First-principles data

InGaSbAs (space group Pmc21, #26) by vdW-DF3-opt1 -> volume of the unit cell 228.5 Å³, number of formula units Z 2